[WC] VC (P-6m2): total magnetic moment per formula unit = 0.50 μB
[r2SCAN] hexagonal Pd3Sb (#176): magnetic moment = 0.00 μB per formula unit
[PBEsol] tetragonal MnCo7 (#139): total spin moment per formula unit = 15.0 μB
[LDA] Co7Ni3 (C2/m) (remark: another spin order may be lower): total spin moment per formula unit = 13.18 μB